- orthorhombic Zr2TiN (space group Immm): r2SCAN meta-GGA volume of the conventional unit cell (Z = 2) 135.4 Å³